Calculated properties

Q: What does r2SCAN with HSE06 band edges give for phosphorus-site carbon (C_P) in Sr3P14 (space group P2_1/c, #14) (reduced coordinates (0.25, 0.0, 0.68), position 4e)?
A: The zero-phonon line (ZPL) for electron capture at q = 0 is 1.72 eV, the reorganization energy for electron capture by the q = 0 defect is 0.50 eV, the ⟨ħω⟩ (e⁻ capture, initial q = 0) is 28 meV, the lower limit on the Huang–Rhys factor for electron capture by a center of charge 0 is 17.9, the classical CC-diagram barrier to nonradiative electron trapping by a defect of charge 0 is 0.74 eV and the peak photon energy emitted if electron capture by the 0 charge state is radiative is 1.22 eV.

Q: What does r2SCAN with HSE06 band edges give for Si on Sb's site in kyawthuite (BiSbO4) (space group C2/c)?
A: The zero-phonon line (ZPL) for electron capture at q = 0 is 3.05 eV, the reorganization energy for electron capture by the q = 0 defect is 1.12 eV, the ⟨ħω⟩ (e⁻ capture, initial q = 0) is 54 meV, the lower limit on the Huang–Rhys factor for electron capture by a center of charge 0 is 20.9, the classical CC-diagram barrier to nonradiative electron trapping by a defect of charge 0 is 0.82 eV and the peak photon energy emitted if electron capture by the 0 charge state is radiative is 1.93 eV.

Q: What does r2SCAN with HSE06 band edges give for oxygen-site fluorine (F_O) in PbAs2O6 (space group P-31m, #162)?
A: The zero-phonon transition energy for hole capture by the q = -1 defect is 2.50 eV, the Franck-Condon shift d_FC for capture of a hole by a center of charge -1 is 1.46 eV, the average phonon energy for hole capture in charge state -1 is 54 meV, the lower bound to the Huang-Rhys S factor for hole capture at a centre in charge state -1 is 27.1, the classical activation barrier to radiationless hole capture at a centre of charge -1 is 0.19 eV and the photoluminescence peak energy for radiative recombination of a valence-band hole with the defect in charge state -1 is 1.04 eV.

Task: estimate the r2SCAN with HSE06 band edges result for aluminum-site magnesium (Mg_Al) in Ga3AlO6 (space group R-3, #148).
Answer: zero-phonon line (ZPL) for electron capture at q = 0 4.14 eV, reorganization energy for electron capture by the q = 0 defect 1.29 eV, ⟨ħω⟩ (e⁻ capture, initial q = 0) 58 meV, lower limit on the Huang–Rhys factor for electron capture by a center of charge 0 22.4, classical CC-diagram barrier to nonradiative electron trapping by a defect of charge 0 1.58 eV and peak photon energy emitted if electron capture by the 0 charge state is radiative 2.85 eV

Q: What does r2SCAN+rVV10 with HSE06 band edges give for antisite tellurium on the mercury sublattice (Te_Hg) in HgBeTe2 (space group I-42d, #122)?
A: The zero-phonon transition energy for hole capture by the q = -1 defect is 1.33 eV, the Franck-Condon shift d_FC for capture of a hole by a center of charge -1 is 0.58 eV, the average phonon energy for hole capture in charge state -1 is 12 meV, the lower bound to the Huang-Rhys S factor for hole capture at a centre in charge state -1 is 46.5, the classical activation barrier to radiationless hole capture at a centre of charge -1 is 0.25 eV and the photoluminescence peak energy for radiative recombination of a valence-band hole with the defect in charge state -1 is 0.76 eV.

Q: What does r2SCAN with HSE06 band edges give for oxygen-site chlorine (Cl_O) in Rb2Cd(SeO3)2 (space group R-3m, #166)?
A: The zero-phonon line (ZPL) for electron capture at q = +1 is 2.98 eV, the reorganization energy for electron capture by the q = +1 defect is 1.44 eV, the ⟨ħω⟩ (e⁻ capture, initial q = +1) is 55 meV, the lower limit on the Huang–Rhys factor for electron capture by a center of charge +1 is 26.4, the classical CC-diagram barrier to nonradiative electron trapping by a defect of charge +1 is 0.41 eV and the peak photon energy emitted if electron capture by the +1 charge state is radiative is 1.54 eV.

Task: estimate the r2SCAN+rVV10 with HSE06 band edges result for interstitial H in AgCu2TaSe4 (space group P-42m).
Answer: zero-phonon transition energy for hole capture by the q = -1 defect 1.28 eV, Franck-Condon shift d_FC for capture of a hole by a center of charge -1 0.24 eV, photoluminescence peak energy for radiative recombination of a valence-band hole with the defect in charge state -1 1.05 eV and luminescence band width at 300 K for capture of a hole by the defect with charge -1 0.27 eV

Q: What does r2SCAN with HSE06 band edges give for titanium-site aluminum (Al_Ti) in Sr2Ti3O8 (space group C2/m, #12) (at (0, 0, 0), Wyckoff 2a)?
A: The zero-phonon line (ZPL) for electron capture at q = 0 is 3.39 eV, the reorganization energy for electron capture by the q = 0 defect is 1.55 eV, the ⟨ħω⟩ (e⁻ capture, initial q = 0) is 63 meV, the lower limit on the Huang–Rhys factor for electron capture by a center of charge 0 is 24.5, the classical CC-diagram barrier to nonradiative electron trapping by a defect of charge 0 is 0.54 eV and the peak photon energy emitted if electron capture by the 0 charge state is radiative is 1.83 eV.